DFT results

GGA-PBEsol run on silver gold fluoride (AgAuF₄) (I4/mcm) finished: calculated maximum bandgap in the neighbourhood of the Fermi energy = 0.825 eV, calculated energy separation between the highest filled and lowest empty states = 0.825 eV
r²SCAN run on Rb2MoO4 (C2/m) finished: density = 3.88 g/cm³, E_hull (compound itself excluded from the hull) = -152 meV per atom, energy of cohesion = 4.92 eV per atom [observed: density = 3.85 g/cm³]